When half-Heusler MnNiSb (F-43m) is calculated with DFT-r2SCAN, the E_hull is 0.0 meV per atom, the E_coh is 3.86 eV/atom, the electronic DOS g(EF) is 0.29 per eV per atom, the bare Sommerfeld coefficient is 2.07 mJ/(mol K²), the mass density is 7.65 g/cc and the formation energy with SOC is -0.376 eV/atom. Experimentally, it has a density of 7530 kg/m³ (C1_b half-Heusler).